- NaBeSb in P213: DFT-r2SCAN ρ_calc 3.56 g/cm³, E_coh 2.62 eV/atom [expt.: NaBeSb (Ni2In type, P63/mmc): density 3.71 g/cm³ (directly measured density)]
- Al3Rh2CoZr2Hf in No. 38: DFT-r2SCAN Zr quadrupolar coupling constant C_Q (absolute value) 13.4 MHz, maximum zirconium nuclear quadrupole resonance (NQR) frequency 3.99 MHz, V_zz at the Co nucleus 5.20 ×10²¹ V/m², η_Q(Co) 0.18, Co quadrupolar coupling constant C_Q (absolute value) 52.8 MHz, maximum cobalt nuclear quadrupole resonance (NQR) frequency 11.3 MHz
- cesium rubidium rhodium fluoride (Cs2RbRhF6) in No. 148: DFT-r2SCAN (remark: doubtful) G_H 15.61 GPa, E_Hill 41.28 GPa, c11 58.85 GPa, c12 24.26 GPa, c13 33.06 GPa, c33 50.03 GPa
- strontium lanthanum indium oxide (SrLaInO4) in No. 29: DFT-r2SCAN ratio of bulk modulus to shear modulus 2.58, v_l 5.42 km s⁻¹, shear wave velocity 2.74 km s⁻¹, Debye velocity 3.07 km s⁻¹, Debye temperature T_D 365 K, minimum lattice contribution to the thermal conductivity 0.97 W m-1 K-1
- strontium tin phosphide (SrSnP) in No. 129, positive charge carriers (holes): r²SCAN + spin-orbit coupling (remark: The undoped crystal's own electrons and holes change the coefficient by 10 μV/K or more up to 10²¹ per cm³ at 300 K, up to 10²¹ at 600 K and up to 10²¹ at 900 K, and the second set's often at heavier doping and lower temperature too. Those values, of which some even have their sign reversed, hang on the overlap, and on giving electrons and holes the same relaxation time. r2SCAN can close a real gap. HSE06 gives these bands no gap) Seebeck coefficient (1e+21 cm⁻³ doping, 900 K) -14 μV/K
- Co2Ir intermetallic in No. 71: DFT-r2SCAN ω_p 6.40 eV, Fermi velocity v_F (rms) 4.97 ×10⁵ m/s, ρ·λ 6.82 ×10⁻¹⁶ Ω m², lowest plasma frequency ω_p 5.98 eV, max. plasma freq. 6.91 eV, ρ_0λ along the best axis 6.04 ×10⁻¹⁶ Ω m²
- cesium potassium silver antimonide (Cs3KAg2Sb2) in No. 6: DFT-HSE06 mean Sb-site bond distance (CN = 2) 2.707 Å
- I4/mmm Sm2O2Te(101) on P63/mmc WSe2(0001): r²SCAN+rVV10 with HSE06 band edges (remark: 4f levels left out) VBM of Sm2O2Te relative to WSe2 0.438 eV, CBM of Sm2O2Te relative to WSe2 1.05 eV
- Y2GeSi in No. 26: DFT-r2SCAN E_form -0.93 eV/atom
- Pd5Ge in C2/m: DFT-r2SCAN stiffness coefficient c11 273 GPa, stiffness coefficient c12 117 GPa, stiffness coefficient c13 132 GPa, stiffness coefficient c22 242 GPa, stiffness coefficient c23 154 GPa, stiffness coefficient c33 218 GPa
- Sm3Ru2In in Cmcm: rev-vdW-DF2 (remark: 4f levels left out) calculated energy band gap 0.00 eV
- Pca21 HfO2(100) on Fm-3m ZrN(100): r²SCAN+rVV10 (remark: an idealized interface; this method failed its lab check) clamped-ion inverse interface capacitance 0.2 m²/F, ΔEOT (frozen ions) 0.1 Å
- CaIr3Ga4 intermetallic in No. 123: DFT-r2SCAN reflectivity for light of wavelength 450 nm 56 %, reflectivity for light of wavelength 550 nm 56 %, reflectivity for light of wavelength 633 nm 58 %, reflectivity for light of wavelength 650 nm 58 %
- HfTi2In3 in P-3m1: DFT-r2SCAN DOS near E_F (about ±0.2 eV) 0.786 states/eV per atom
- rubidium silver rhodium sulfide (RbAgRh2S4) in No. 164: DFT-HSE06 magnetic moment per atom 0.00 Bohr magnetons per atom
- Nb2Se9 in P-1: DFT-r2SCAN temperature coefficient of the conduction band edge at 300 K (fixed lattice) -0.53 meV/K, zero-point renormalization of the conduction band minimum at fixed lattice parameters -68 meV, fixed-lattice ΔE_CBM(300 K) -184 meV
- YOF (0001) covered by La (001): r²SCAN+rVV10 (remark: this method failed a lab check: a work of adhesion's change between two substrates) work of separation W_sep 0.64 J/m², W_adh (upper limit 2 × metal surface energy) 0.64 J/m², contact angle 104 degrees
- Nb4VMo in P-3m1: DFT-r2SCAN distance between the nearest niobium and vanadium atoms 2.77 Å, distance between the nearest niobium and molybdenum atoms 2.78 Å
- sodium magnesium beryllium fluoride (NaMgBeF5) in No. 15: r²SCAN shifted to the HSE06 gap direct optical absorption onset E_onset at 1 μm⁻¹ 9.67 eV, calculated onset–gap separation (E_onset − E_gap) 0.15 eV, direct optical absorption onset E_onset at 10 μm⁻¹ 10.41 eV, optical absorption coefficient for vertical transitions at a wavelength of 589 nm 0.00 per μm, maximum theoretical PV efficiency for a 0.5-micrometer-thick absorber (direct absorption only) 0.0 %
- P21/c LaTaO4(100) on F-43m VFeSb(110): r²SCAN+rVV10 with HSE06 band edges VBM of LaTaO4 relative to VFeSb -3.65 eV, CBM of LaTaO4 relative to VFeSb -0.0997 eV
- ScTaIr2 in P4/mmm: DFT-r2SCAN (remark: metallic, and in good metals electrons carry most of the heat) ratio of bulk modulus to shear modulus 2.46, v_l 4.53 km s⁻¹, shear wave velocity 2.33 km s⁻¹, Debye velocity 2.61 km s⁻¹, Debye temperature T_D 306 K, minimum lattice contribution to the thermal conductivity 0.80 W m-1 K-1
- CuSO4 in Pnma: revPBE+D3 high-frequency relative permittivity 7.06
- francium hydride (FrH2) in No. 12: r²SCAN+rVV10 E_form -0.13 eV/atom
- Pna21 BiInO3(010) on P21/c As2Se3(010): r²SCAN+rVV10 with HSE06 band edges VBM of BiInO3 relative to As2Se3 -1.46 eV
- copper manganese tin sulfide (CuMn3Sn2S8) in No. 160, absolute temperature 300 K: DFT-r2SCAN frequency at 50% cumulative lattice thermal conductivity 42 cm⁻¹, frequency at 90% cumulative lattice thermal conductivity 99 cm⁻¹
- LaCu2GaSn intermetallic in No. 129: DFT-r2SCAN occupation n_4s per Ga atom 1.2, occupied Ga 4s band centre relative to E_F -6.29 eV, occupation n_4p per Ga atom 2.3, occupied Ga 4p band centre relative to E_F -2.62 eV, occupation n_5s per Sn atom 1.4, occupied Sn 5s band centre relative to E_F -7.64 eV
- magnesium cadmium zinc telluride (MgCd4Zn2Te7) in No. 44, Al substituting for Zn (AlZn) (site 1 of 2), 1-in-4 replacement: DFT-HSE06 (remark: doubtful: the cell isn't fully relaxed) substitutional energy 1.31 eV
- 1T-NbTe2: DFT-r2SCAN calculated energy band gap 0.00 eV [expt.: NbTe2 (phase not stated): band gap 0 eV (metallic, no gap)]
- Ta5Ni8 intermetallic in No. 166, (10-11) face, 12.2 Å thick film: vdW-DF3-opt2 (remark: doubtful: it includes the strain energy of another functional's geometry) surface energy 2.79 J/m²
- GaSr2SiP in No. 11, B substituting for Si (BSi): DFT-HSE06 acceptor level (0/1-) above E_v 0.32 eV, acceptor level (0/1-) below E_c 0.13 eV
- Ag8Hg3Ge4WTe8S8 in No. 1: r²SCAN+rVV10 magnetic moment per atom 0.00 Bohr magnetons per atom
- Mg8Au3Sn2 intermetallic in No. 65, (010) face, 20.5 Å thick film: optB88-vdW calculated energy band gap 0.00 eV